First-principles data

## Fm-3m Co(110) on Pnma SrV2O6(001)
r²SCAN+rVV10 results
remark: this method failed a lab check: work of separation
work of separation: 1.30 J/m²

## Ru (10-10)/SnF4 (001) interface
r²SCAN+rVV10 results
remark: this method failed a lab check: work of separation
work of separation: 0.78 J/m²